First-principles data

P2O3 (diphosphorus trioxide) (Cmc21) | r²SCAN | volume of the unit cell 311.8 Å³ | number of formula units Z 4
AlAg2Na2 (Immm) | r2SCAN+SOC | volume of the unit cell (10 atoms) 230.1 Å³
Bi3La2Ba3 (P-4m2) | MACE-MPA-0 (machine-learned potential) | volume of the unit cell (Z = 1) 344.4 Å³
Tl3(HPO3)(OH) (R3) | r2SCAN+rVV10 | volume of the unit cell (hexagonal axes, Z = 3) 503.7 Å³
SnCd8Mg7Se8S8 (Cm) | HSEsol | volume of the unit cell 1636 Å³ | number of formula units Z 2
Mo3V (Fm-3m) | LAK | volume of the unit cell 250.9 Å³ | number of atoms in the cell 16 | volume per atom 15.68 Å³
Zn3Cd2Mg2Te7 (R3m) | GGA-PBE | volume of the unit cell (hexagonal axes, Z = 3) 1380 Å³
In3La (Pm-3m) | PET-OMAD-S (machine-learned potential) | volume of the unit cell (Z = 1) 103.9 Å³
YScCu2 (P4/mmm) | PET-OMat-S (machine-learned potential) | volume of the unit cell 75.87 Å³ | number of atoms in the cell 4
CaGeP (P21/m) | r²SCAN | volume of the unit cell (12 atoms) 301.8 Å³ | volume per atom 25.15 Å³
Al3Ag2Sr (P6/mmm) | MS-PBEl | volume of the unit cell (Z = 1) 122.4 Å³ | volume per atom 20.40 Å³
Y2BaSi3O10 (P21/m) | HSE | volume of the unit cell 436.2 Å³ | number of atoms in the cell 32 | volume per atom 13.63 Å³
ScSbSeTe2 (R3m) | DFT-LDA | volume of the unit cell (hexagonal axes, 15 atoms) 413.8 Å³ | volume per atom 27.59 Å³
TeS2 (tellurium disulfide) (R-3m) | HSE06+D3 | volume of the unit cell (hexagonal axes, 9 atoms) 227.3 Å³ | volume per atom 25.25 Å³
CrLaTe3 (Pnma) | r2SCAN+rVV10 | volume of the unit cell (Z = 4) 558.6 Å³ | volume per atom 27.93 Å³
La2Pd (Pnma) | r²SCAN | volume of the unit cell (12 atoms) 351.2 Å³